Simulation summary

## sinoite (disilicon dinitride oxide), H interstitial defect
r²SCAN results
(+/−) defect level above the top of the valence band: 3.11 eV